First-principles data

According to r2SCAN+rVV10, C16H20Co3N14O12 (P-1) has an electron mass within layers of 16 m_e, an electron density of states mass of 7.8 m_e, an effective density of conduction states at 300 K of 5.5e+20 per cm³, a distance to the next conduction band of its spin of 0.04 eV, a distance to the conduction bottom of the other spin of 0.02 eV and a hole mass of 18 m_e.
According to HSE06 hybrid DFT, Rb2NaZn2F7 (No. 139) has a theoretical least direct gap of 7.80 eV and a theoretical band gap with spin-orbit coupling of 6.37 eV.
At the GFN1-xTB (tight binding) level, B4PAs2Sb (No. 160) (+1% biaxial strain parallel to (11-20)) shows an energy relative to the unstrained cell of 2.988 meV/atom and a mean in-plane stress, positive in tension of 3.447 GPa.
At the r2SCAN meta-GGA level, an YbPdSn(0001) slab (No. 189) (top layer Yb3Pd, then Pd2Sn3 and, on the other side, top layer Pd2Sn3, then Yb3Pd) shows a mean surface energy of 1.24 J/m² and a mean tensile surface stress averaged over directions of 1.1 N/m.
According to r2SCAN meta-GGA, SrNi2Rh3 (No. 191) has a hydrostatic bulk modulus of 147 GPa.
At the r2SCAN+U level, LaCrSbO6 (No. 9) shows an isochoric specific heat at 298 K of 0.411 J/(g K).
According to r2SCAN+rVV10, Bi3AsTe3 (No. 11) has an electron density of states mass of 0.35 m_e, an effective density of conduction states at 300 K of 5.1e+18 per cm³, a distance to the next conduction band of 0.22 eV, a hole mass of 0.67 m_e, a hole density of states mass of 2.4 m_e and an effective density of valence states at 300 K of 9e+19 per cm³.
According to r2SCAN meta-GGA, CuC4NH3I (P-1) has a net magnetic moment of 0.00 μB per atom.
According to PBE0, Rb2AcF5 (No. 63) has a net magnetic moment of 0.00 μB per atom.
At the r2SCAN+rVV10 level, a film of Tc(0001) on La2SiO5(10-1), coincidence cell 3 shows a shortest distance across of 2.11 Å and an interface dipole of 1.42 eV.
According to r2SCAN meta-GGA, HfMoIr6 (No. 123) has a resistivity times mean free path along worst axis of 13.9 ×10⁻¹⁶ Ω m².
At the r2SCAN meta-GGA level, CrON (No. 12) shows a rms displacement along one axis at 298 K (Cr) of 0.049 Å, a rms displacement along one axis at 298 K (O) of 0.062 Å and a rms displacement along one axis at 298 K (N) of 0.056 Å.
According to r2SCAN meta-GGA, Ba2CuAu6Bi (No. 12) has an interband ε2 (0.5 eV) of 45, an interband ε2 (0.75 eV) of 29, an interband ε2 (1 eV) of 29, an interband ε2 (1.25 eV) of 31, an interband ε2 (1.5 eV) of 30 and an interband ε2 (2 eV) of 16.
According to r2SCAN meta-GGA, TiSn3O8 (Pc) has a theoretical least direct gap of 2.21 eV.
According to r2SCAN meta-GGA, YRuIn4 (No. 51) has a reflectance (450 nm) of 50 %, a reflectance (550 nm) of 55 %, a reflectance (633 nm) of 58 % and a reflectance (650 nm) of 58 %.
According to r2SCAN meta-GGA, Sr4PdZn (No. 15) has a field gradient Vzz (Pd) of 3.74 ×10²¹ V/m², a field gradient's asymmetry (Pd) of 0.24, a quadrupole coupling size (Pd) of 59.7 MHz, a highest NQR line (Pd) of 17.7 MHz, a field gradient Vzz (Zn) of 1.34 ×10²¹ V/m² and a field gradient's asymmetry (Zn) of 0.02.